Formula; Space group; Method; Remark; Result
Cd₅OSe₄; #119; DFT (PBEsol); -; volume of the conventional unit cell (Z = 2) 500.3 Å³
Sr₄Mg₄HgCo₃(PO₄)₈; #1; r²SCAN+U; -; "volume of the conventional unit cell 628.2 Å³; number of atoms in the cell 52"
ZrIr₂Pt; #65; DFT (r2SCAN); -; volume of the conventional unit cell (Z = 2) 125.3 Å³
Zr₂WV₃; #166; vdW-DF2; -; "volume of the conventional unit cell (hexagonal axes) 323.6 Å³; number of formula units Z 3"
MnFeAl2F10; C2/m; DFT (PBE); -; "volume of the conventional unit cell 349.0 Å³; number of formula units Z 2"
Sr₂CdO₃; #164; hybrid DFT (HSE06); -; "volume of the conventional unit cell (Z = 1) 93.26 Å³; volume per atom 15.54 Å³"
Co₂Al₂Si; #164; hybrid DFT (HSE06); -; "volume of the conventional unit cell 62.46 Å³; number of formula units Z 1"
BiSnNb₂S₄; #166; r²SCAN+rVV10; -; volume of the conventional unit cell (hexagonal axes, Z = 6) 1024 Å³
Zr₂FePt₃; #166; DFT (PBEsol); doubtful; "volume of the conventional unit cell (hexagonal axes, 18 atoms) 290.1 Å³; volume per atom 16.11 Å³"
Zn8SeTe7; Pmm2; PET-OMat-S (machine-learned potential); -; "volume of the conventional unit cell 460.6 Å³; number of formula units Z 1; volume per atom 28.79 Å³"
Sc₁₂Co₄IrSn; #71; DFT (r2SCAN); -; volume of the conventional unit cell (36 atoms) 701.3 Å³
LiIn₂MoF₆; #225; r²SCAN+U; -; "volume of the conventional unit cell (Z = 4) 581.2 Å³; volume per atom 14.53 Å³"
IrGe; #62; DFT (r2SCAN); -; "volume of the conventional unit cell 125.5 Å³; number of formula units Z 4; volume per atom 15.68 Å³"
Y₂RhZn; #123; DFT (PBE); -; volume of the conventional unit cell (4 atoms) 86.06 Å³
TlLiHgTe₂; #119; DFT-LDA; -; "volume of the conventional unit cell (10 atoms) 273.0 Å³; volume per atom 27.30 Å³"
Ca₂N₂S; #15; DFT (PBEsol); -; volume of the conventional unit cell (Z = 4) 336.7 Å³
Li₂CaLa₃Co₃Cu₃; #5; DFT (PBEsol); -; volume of the conventional unit cell (24 atoms) 466.7 Å³
ordered GeS₀.₆Se₀.₄; #71; PET-MAD-S 1.6 (machine-learned potential); -; volume of the conventional unit cell (20 atoms) 418.4 Å³
InTiO3; Pm-3m; DFT (PBE); -; "volume of the conventional unit cell 60.19 Å³; number of formula units Z 1"
ordered Ca₀.₅Sr₀.₅TiO₃; #123; DFT (PBEsol); -; "volume of the conventional unit cell 116.0 Å³; number of atoms in the cell 10"
ZnNi₃CoO₄(PO₄); #8; DFT (r2SCAN); -; "volume of the conventional unit cell (28 atoms) 274.1 Å³; volume per atom 9.790 Å³"
PdSe2; Pa-3; SevenNet-0 (machine-learned potential); -; "volume of the conventional unit cell 243.2 Å³; number of atoms in the cell 12"
Pt₂AsN₃; #4; DFT (PBEsol); -; "volume of the conventional unit cell (Z = 2) 149.1 Å³; volume per atom 12.43 Å³"
MoW₃; #225; DFT (PBEsol); -; "volume of the conventional unit cell 250.0 Å³; number of formula units Z 4"
ScHf₃N; #63; DFT (PBEsol); -; "volume of the conventional unit cell 357.9 Å³; number of atoms in the cell 20"
In₅P₂As₃; #119; DFT (r2SCAN); -; "volume of the conventional unit cell 547.4 Å³; number of formula units Z 2"
ordered Hf₀.₂₅Zr₀.₇₅N; #187; DFT (PBEsol); -; "volume of the conventional unit cell 93.44 Å³; number of atoms in the cell 8"
LaCoP; #109; DFT (r2SCAN); -; volume of the conventional unit cell (12 atoms) 225.7 Å³
LiMgMnIn₁₂Al₂As₁₆; #42; r²SCAN+rVV10; -; "volume of the conventional unit cell (Z = 4) 3477 Å³; volume per atom 26.34 Å³"
BaCu₄P₂; #166; MACE-MPA-0 (machine-learned potential); -; volume of the conventional unit cell (hexagonal axes, 21 atoms) 356.7 Å³
Rb₂Co₂NiS₄; #69; DFT (PBEsol); -; volume of the conventional unit cell (36 atoms) 769.6 Å³
Mg2ZnN2; P3m1; DFT (r2SCAN); -; volume of the conventional unit cell (5 atoms) 56.65 Å³